PBEsol predicts that NiPd6TlH2 [P4/mmm] has a total magnetic moment per formula unit of 0.00 μB.